DFT results

AsBBa3O3 (P63/mmc) by r2SCAN -> frequency of the highest polar LO mode 1240 cm⁻¹
Bi4PbTe7 (P-3m1) by r2SCAN and r2SCAN+rVV10 -> frequency of the highest polar LO mode 142 cm⁻¹
BaO4Sn3 (P-62c) by r2SCAN -> frequency of the highest polar LO mode 633 cm⁻¹
Al4GeO8 (C2/m) by r2SCAN -> frequency of the highest polar LO mode 947 cm⁻¹
Ba2MgBiAs (Cmc21) by r2SCAN and r2SCAN+rVV10 -> frequency of the highest polar LO mode 245 cm⁻¹
quadruple perovskite Bi2Cl12Cs4Mn by r2SCAN+U+rVV10 and HSE06 -> frequency of the highest polar LO mode 295 cm⁻¹
Ag3TaSe3S (R3m) by r2SCAN and r2SCAN+rVV10 -> frequency of the highest polar LO mode 388 cm⁻¹
Ag5AuF8 (I-4) by r2SCAN -> frequency of the highest polar LO mode 544 cm⁻¹
IrGeP (Pmn21) by r2SCAN -> frequency of the highest polar LO mode 461 cm⁻¹
K6MgO4 (P63mc) by r2SCAN -> frequency of the highest polar LO mode 516 cm⁻¹
BiO7Sr4 (P21) by r2SCAN and HSE06 -> frequency of the highest polar LO mode 640 cm⁻¹
InAlF6 (P-31c) by r2SCAN -> frequency of the highest polar LO mode 723 cm⁻¹